Simulation summary

compound; symmetry; theory; nearest-neighbour Si–Si distance [Å]; minimum chromium–silicon bond distance d_min [Å]; minimum uranium–silicon bond distance d_min [Å]
UCr2Si2; #139; r2SCAN; 2.36; 2.47; 3.09